First-principles data

compound; symmetry; case; theory; result
YTiAu4; P4/mmm, no. 123; -; r²SCAN; "Drude plasma energy ħΩ_p 2.97 eV; RMS Fermi velocity 3.98 ×10⁵ m/s; ρλ 24.7 ×10⁻¹⁶ Ω m²; lowest free-carrier plasma energy 1.80 eV; ω_p,max 3.40 eV; ρλ product along the best axis 19.4 ×10⁻¹⁶ Ω m²"
Rh2Sn3Pb; Fmm2, no. 42; at 3 GPa; r²SCAN; wavenumber of the lowest-lying optical phonon at the Brillouin zone centre (negative if imaginary) 85.38 1/cm
Ca4YAu5; P4/mmm, no. 123; -; r²SCAN; maximum ρλ over the transport axes 13.1 ×10⁻¹⁶ Ω m²
hexagonal delafossite YCuO2; -; temperature: 300; r²SCAN+U; "maximum directional κ_L at 300 K from the r2SCAN+U phonon Boltzmann transport equation 29.65 W/m-K; average κ_L at 300 K without isotope scattering (r2SCAN+U, phonon BTE) 23.56 W/m-K; r2SCAN+U BTE 4ph share of heat-carrying phonon scattering at T = 300 K 10.3 %; r2SCAN+U BTE phonon MFP at 50% thermal conductivity accumulation at 300 K 181.6 nm; a-axis lattice thermal conductivity κ_lat at 300 K (r2SCAN+U, phonon BTE) 19.88 W/m-K; lattice thermal conductivity along the b axis at 300 K (BTE, r2SCAN+U) 19.88 W/m-K"